Simulation summary

r2SCAN meta-GGA run on BeGdKF6 (P2_1/m, #11) finished: magnetic moment = 0.78 μB/atom